Computed values

| Formula | Symmetry | Method | Result |
|---|---|---|---|
| Sc3PO7 | R3m | SevenNet-0 (machine-learned potential) | cell volume V (hexagonal axes) 445.1 Å³; number of atoms in the cell 33 |
| MoCs2Br4 | P4/mmm | r2SCAN+rVV10 | cell volume V (14 atoms) 502.6 Å³; volume per atom 35.90 Å³ |
| InIrCa2N | P4/mmm | r2SCAN meta-GGA | cell volume V (Z = 1) 99.65 Å³ |
| AlGaB2As4 | Amm2 | DFT (PBEsol) | cell volume V (16 atoms) 287.0 Å³ |